Ba5Fe2SbO10 (I4/mmm, no. 139) | PBE+U | unit cell volume 604.4 Å³ | number of formula units Z 2
CsCl-type LaZn (Pm-3m) | r²SCAN+rVV10 | unit cell volume (Z = 1) 51.92 Å³